DFT results

When Sr₂CrRuO₆ [R3̄] (transition: Curie) is calculated with PBE+U linear response, mean field, the TC^MFA (linear response) is 708 K. When aluminum tetraoxycarbide [Cmc2₁] is calculated with HSE06 hybrid DFT, the calculated bandgap is 5.18 eV.